Computed values

* barium strontium gold nitride (BaSrAuN) (Cmcm), conduction electrons: r2SCAN + spin-orbit coupling (remark: The undoped crystal's own electrons and holes change the coefficient by 10 μV/K or more up to 10¹⁸ per cm³ at 300 K, up to 10²⁰ at 600 K and up to 10²⁰ at 900 K, and the second set's often at heavier doping and lower temperature too. Those values hang on the gap, and on giving electrons and holes the same relaxation time. r2SCAN usually makes a gap too narrow) maximum power factor divided by relaxation time at 300 K 5.4 ×10¹⁰ W/(m K² s), maximum power factor divided by relaxation time at 600 K 13 ×10¹⁰ W/(m K² s), maximum power factor divided by relaxation time at 900 K 21 ×10¹⁰ W/(m K² s)
* ordered Hg$_{0.5}$Zn$_{0.5}$Te (Cm), conduction electrons: HSE06 + spin-orbit coupling maximum S²σ/τ at 900 K for abs(S) ≥ 100 μV/K 4.8 ×10¹⁰ W/(m K² s)
* Ga$_{3}$PTe$_{3}$ (Cm), p-type transport: HSE06 + spin-orbit coupling maximum power factor divided by relaxation time at 300 K 7.1 ×10¹⁰ W/(m K² s), maximum power factor divided by relaxation time at 600 K 19 ×10¹⁰ W/(m K² s), maximum power factor divided by relaxation time at 900 K 28 ×10¹⁰ W/(m K² s)
* scandium iridium fluoride (ScIrF$_{6}$) (R$\bar{3}$), conduction electrons: r2SCAN + spin-orbit coupling maximum power factor divided by relaxation time at 300 K 38 ×10¹⁰ W/(m K² s), maximum power factor divided by relaxation time at 600 K 64 ×10¹⁰ W/(m K² s), maximum power factor divided by relaxation time at 900 K 78 ×10¹⁰ W/(m K² s)
* GaAgSeS (Cc), p-type transport: r2SCAN + spin-orbit coupling maximum S²σ/τ at 300 K for abs(S) ≥ 100 μV/K 10 ×10¹⁰ W/(m K² s)
* calcium bismuth selenide (Ca$_{2}$Bi$_{2}$Se$_{5}$) (P$\bar{3}$m1), conduction electrons: r2SCAN + spin-orbit coupling (remark: The undoped crystal's own electrons and holes change the coefficient by 10 μV/K or more up to 10¹⁸ per cm³ at 600 K and up to 10¹⁹ at 900 K, and the second set's often at heavier doping and lower temperature too. Those values hang on the gap, and on giving electrons and holes the same relaxation time. r2SCAN usually makes a gap too narrow. HSE06 gives these bands a gap of 0.72 eV) maximum power factor divided by relaxation time at 300 K 2.1 ×10¹⁰ W/(m K² s), maximum power factor divided by relaxation time at 600 K 6.6 ×10¹⁰ W/(m K² s), maximum power factor divided by relaxation time at 900 K 12 ×10¹⁰ W/(m K² s)
* SiAsS (P-1), electrons: r2SCAN + spin-orbit coupling maximum power factor divided by relaxation time at 300 K 9.5 ×10¹⁰ W/(m K² s), maximum power factor divided by relaxation time at 600 K 24 ×10¹⁰ W/(m K² s), maximum power factor divided by relaxation time at 900 K 45 ×10¹⁰ W/(m K² s)
* yttrium scandium oxide (YScO$_{3}$) (P6$_{3}$cm), p-type transport: r2SCAN + spin-orbit coupling maximum power factor divided by relaxation time at 300 K 14 ×10¹⁰ W/(m K² s), maximum power factor divided by relaxation time at 600 K 20 ×10¹⁰ W/(m K² s)
* calcium zinc fluoride (CaZn$_{2}$F$_{6}$) (C2/m), p-type transport: HSE06 + spin-orbit coupling maximum power factor divided by relaxation time at 300 K 19 ×10¹⁰ W/(m K² s), maximum power factor divided by relaxation time at 600 K 31 ×10¹⁰ W/(m K² s), maximum power factor divided by relaxation time at 900 K 36 ×10¹⁰ W/(m K² s)
* Cu$_{2}$BaGeSeS$_{3}$ (P1), p-type transport: r2SCAN + spin-orbit coupling (remark: The undoped crystal's own electrons and holes change the coefficient by 10 μV/K or more up to 10¹⁸ per cm³ at 900 K, and the second set's often at heavier doping and lower temperature too. Those values hang on the gap, and on giving electrons and holes the same relaxation time. r2SCAN usually makes a gap too narrow. HSE06 gives these bands a gap of 1.60 eV) maximum power factor divided by relaxation time at 300 K 3.5 ×10¹⁰ W/(m K² s), maximum power factor divided by relaxation time at 600 K 9.2 ×10¹⁰ W/(m K² s), maximum power factor divided by relaxation time at 900 K 15 ×10¹⁰ W/(m K² s)
* MoSeS (P$\bar{3}$m1), conduction electrons: HSE06 + spin-orbit coupling maximum S²σ/τ at 300 K for abs(S) ≥ 100 μV/K 27 ×10¹⁰ W/(m K² s)
* zinc beryllium selenide (Zn$_{3}$BeSe$_{4}$) (I$\bar{4}$2m), p-type transport: r2SCAN + spin-orbit coupling maximum power factor divided by relaxation time at 300 K 7.2 ×10¹⁰ W/(m K² s), maximum power factor divided by relaxation time at 600 K 27 ×10¹⁰ W/(m K² s), maximum power factor divided by relaxation time at 900 K 54 ×10¹⁰ W/(m K² s)
* SrSi2O5 (Cmce), electrons: HSE06 + spin-orbit coupling maximum power factor divided by relaxation time at 300 K 2.8 ×10¹⁰ W/(m K² s), maximum power factor divided by relaxation time at 600 K 8.2 ×10¹⁰ W/(m K² s), maximum power factor divided by relaxation time at 900 K 14 ×10¹⁰ W/(m K² s)
* rock-salt BaTe (Fm-3m), holes: r2SCAN + spin-orbit coupling maximum power factor divided by relaxation time at 300 K 7.3 ×10¹⁰ W/(m K² s), maximum power factor divided by relaxation time at 600 K 28 ×10¹⁰ W/(m K² s), maximum power factor divided by relaxation time at 900 K 52 ×10¹⁰ W/(m K² s)
* La2MgPdO6 (P21/c), electrons: r2SCAN + spin-orbit coupling maximum power factor divided by relaxation time at 300 K 15 ×10¹⁰ W/(m K² s), maximum power factor divided by relaxation time at 600 K 29 ×10¹⁰ W/(m K² s), maximum power factor divided by relaxation time at 900 K 33 ×10¹⁰ W/(m K² s)
* La$_{2}$Si$_{2}$O$_{7}$ (P2$_{1}$/c), p-type transport: HSE06 + spin-orbit coupling maximum power factor divided by relaxation time at 600 K 14 ×10¹⁰ W/(m K² s)
* strontium tin oxide (Sr$_{3}$Sn$_{2}$O$_{7}$) (I4/mmm), p-type transport: HSE06 + spin-orbit coupling maximum power factor divided by relaxation time at 300 K 8.3 ×10¹⁰ W/(m K² s), maximum power factor divided by relaxation time at 600 K 21 ×10¹⁰ W/(m K² s), maximum power factor divided by relaxation time at 900 K 31 ×10¹⁰ W/(m K² s)
* sodium dysprosium sulfide (NaDyS$_{2}$) (R$\bar{3}$m), p-type transport: r2SCAN + spin-orbit coupling maximum S²σ/τ at 300 K for abs(S) ≥ 100 μV/K 14 ×10¹⁰ W/(m K² s)
* SnCdAg$_{2}$SeS$_{3}$ (Cm), p-type transport: HSE06 + spin-orbit coupling maximum S²σ/τ at 300 K for abs(S) ≥ 100 μV/K 9.3 ×10¹⁰ W/(m K² s)
* I-WCu$_{2}$Se$_{4}$, conduction electrons: HSE06 + spin-orbit coupling maximum power factor divided by relaxation time at 300 K 16 ×10¹⁰ W/(m K² s), maximum power factor divided by relaxation time at 600 K 32 ×10¹⁰ W/(m K² s), maximum power factor divided by relaxation time at 900 K 37 ×10¹⁰ W/(m K² s)
* NaZnZr2F11 (C2/m), holes: r2SCAN + spin-orbit coupling maximum power factor divided by relaxation time at 300 K 16 ×10¹⁰ W/(m K² s), maximum power factor divided by relaxation time at 600 K 17 ×10¹⁰ W/(m K² s), maximum power factor divided by relaxation time at 900 K 16 ×10¹⁰ W/(m K² s)